| Crystal | Space group | System | Method | Remark | Energy of formation [eV] |
|---|---|---|---|---|---|
| C4 Mo3 Nb1 Ti4 | R3m, rhombohedral | H_i[0], 24-atom cell, from the pure elements | r²SCAN | - | -0.7 |
| Cu1 Hf1 K1 S3 | Cmcm, orthorhombic | Hf_Cu[0], 36-atom cell, from the pure elements | AM05 | doubtful: it includes the strain energy of another functional's geometry | 0.2 |